r2SCAN run on hafnium copper boride HfCuB [Cmcm, orthorhombic] finished: wavelength (dip in reflectance) = 520 nm, reflectance (dip in reflectance) = 44 %
r2SCAN run on intermetallic BaAuGa3 [Cmcm, orthorhombic] finished: wavelength (dip in reflectance) = 490 nm, reflectance (dip in reflectance) = 50 %